Calculated properties

Formula & Space group & Case & Method & Remark & Result \\
\hline
GaZn2SbSO5 & P1 & - & DFT (PBEsol) & - & bulk modulus 127 GPa \\
ThNiPb & F-43m, no. 216 & (110) facet, 13.9 Å thick layer & r²SCAN+rVV10 & - & surface ionization energy 3.6 eV \\
rutile TiO2 & P42/mnm & Nb on Ti's site next to a vacancy of Ti & HSE06 hybrid DFT & sensitive to the host's soft mode; the host may rearrange around Nb_Ti–v_Ti(0); the host may rearrange around v_Ti(0) & binding energy (positive if they attract) (between neutral defects) 2.01 eV \\
NiMnSc2O6 & P21/c & - & r²SCAN+U & - & rms displacement along one axis at 298 K (Ni) 0.061 Å; rms displacement along one axis at 298 K (Mn) 0.054 Å; rms displacement along one axis at 298 K (Sc) 0.070 Å; rms displacement along one axis at 298 K (O) 0.075 Å \\
Y8P4S3 & C2/m & - & r2SCAN meta-GGA & - & elastic constant (C11) 198 GPa; elastic constant (C12) 29.3 GPa; elastic constant (C13) 31.8 GPa; elastic constant (C22) 192 GPa; elastic constant (C23) 33.7 GPa; elastic constant (C33) 191 GPa \\
V$_{10}$Cr & C2/m, no. 12 & - & r²SCAN+rVV10 & - & volume 13 Å³/atom \\
YCd2PO6 & R-3 & - & DFT (PBEsol) & - & lowest optical phonon at the zone centre (negative if imaginary) 63.44 cm⁻¹; mean electronic relative permittivity 4.770; long-wavelength refractive index (mean over directions) 2.184; birefringence (extraordinary less ordinary index) -0.062 \\
Na6Zn3Si3Se8S4 & I-42m & - & r²SCAN+rVV10 & - & mean surface energy of the equilibrium shape 0.42 J/m²; share of the equilibrium shape on its main form of face 37 %; flatness of the equilibrium shape 1; elongation of the equilibrium shape 2.18; sphericity of the equilibrium shape 0.88; formation energy of a 5 nm particle -0.907 eV per atom \\
NaPr(SeO4)2 & P-1 & Ho on Pr's site, in equilibrium with the phases into which the crystal would decompose & r²SCAN with HSE06 band edges & - & formation energy with Fermi level at valence band top (charge 0) 0.48 eV; formation energy with Fermi level at valence band top (charge -2) 8.74 eV \\
TlGaCl$_{2}$F$_{4}$ & C2/m, no. 12 & - & r²SCAN+D3(BJ)-ATM & - & lowest optical phonon at the zone centre (negative if imaginary) 82.03 cm⁻¹; mean electronic relative permittivity 3.229; long-wavelength refractive index (mean over directions) 1.797 \\
Fr$_{2}$KYI$_{6}$ & Fm-3m, no. 225 & - & HSE06+BSE & - & binding energy of the lowest direct exciton 1.361 eV; energy of the lowest bright exciton 3.383 eV; refractive index at 589 nm with excitons 2.035 \\
AlTaO4 & Cmmm & - & HSE06+BSE & - & binding energy of the lowest direct exciton 0.627 eV; refractive index at 589 nm with excitons 2.157 \\
trigonal CaMg$_{2}$As$_{2}$(10-11)/zinc-blende BeTe(110) interface & - & - & r²SCAN+rVV10 with HSE06 band edges & - & valence offset (film less substrate) 1.11 eV; conduction offset (film less substrate) 0.57 eV \\
Sc$_{3}$Se$_{4}$ & C2/m, no. 12 & - & r2SCAN meta-GGA & - & mean Bader charge (Sc) 1.73 e; mean Bader charge (Se) -1.30 e \\
CaLaCu$_{2}$Pb$_{2}$ & P-3m1, no. 164 & - & DFT (PBEsol) & - & energy of formation -0.4 eV/atom \\
Yb$_{7}$Co$_{4}$InGe$_{12}$ & P4/m, no. 83 & - & r2SCAN meta-GGA & - & interband ε2 (3 eV) 16; interband ε2 (5 eV) 9.9 \\